Within DFT-HSE06, rhombohedral Zn₂AgBa (space group R-3m) is found to have a computed band gap Eg of 0.00 eV.